DFT results

monoclinic Al₂Te₃ in Cc, No. 9; hybrid DFT (HSE06); theoretical direct band gap 2.23 eV; theoretical electronic band gap Eg with SOC included 1.93 eV; theoretical spin-orbit-corrected direct band-gap energy 2.08 eV; vs expt.: Al2Te3 (hexagonal, P63mc): band gap = 2.3 eV; Al2Te3 (phase not stated): band gap = 2.5 eV
tetragonal TiMoCu (100) surface in P4/nmm, No. 129, terminated by a half layer of TiMoCu, with TiMoCu beneath; DFT (r2SCAN); electron work function 3.68 eV
tetragonal Sr₃ZnON₂ in P4/mmm, No. 123; DFT (r2SCAN); mass per unit volume 4.80 g/cm3; energy relative to competing phases 10 meV per atom; cohesive energy 4.10 eV per atom
tetragonal RhAu₂Zn in P4/mmm, No. 123; DFT (r2SCAN); modulus of elasticity in shear 52.1 GPa; E-modulus 142 GPa; transverse contraction ratio 0.36; mass per unit volume 15 g/cm3; B 173 GPa; universal anisotropy factor AU 0.97
tetragonal CuGa₃As₂Te₂ in P-4m2, No. 115, Cu antisite on the Ga site, Wyckoff 1d, x = 0, y = 0, z = 0.5; hybrid DFT (HSE06) (remark: further charges may be stable); acceptor ionization energy (0/−1) 0.04 eV; Ec − ε(0/−1) 0.90 eV; ε(−1/−2) − Ev 0.14 eV; Ec − ε(−1/−2) 0.79 eV
amorphous Ge23In12Se65; r2SCAN+rVV10 (remark: a learned potential made the glass); phonon heat capacity Cv(500 K) in the harmonic approximation 0.299 J g⁻¹ K⁻¹; phonon heat capacity Cv(600 K) in the harmonic approximation 0.301 J g⁻¹ K⁻¹
WOCl4 in I4; r2SCAN+rVV10; CBM effective mass 2.80 m_e
rhombohedral VSiC₂ in R3m, No. 160; rSCAN; V/N 10.9 Å³ per atom
Ta4AlC3 in P63/mmc, (10-10) surface, ending in Ta2AlC2 over Ta4C2; DFT (r2SCAN); electron work function 4.40 eV
cubic Mn₂NiGa; hybrid DFT (HSE06) (remark: without LO-TO splitting); maximum zone-center phonon frequency (no LO-TO splitting) 261 cm-1
rhombohedral ZnNiF₆ in R-3, No. 148, absolute temperature 300 K; r2SCAN+U; κL ∥ a (within one 100 nm grain) 4.2 W m-1 K-1; lattice thermal conductivity along the b axis within a single 100 nm grain 4.2 W m-1 K-1; κL along c in a single 100 nm grain 5.7 W m-1 K-1
GdₓY₁₋ₓNbO₄ (x = 0.875) in C2/c, No. 15, random mixed crystal; hybrid DFT (HSE06); theoretical band gap 5.24 eV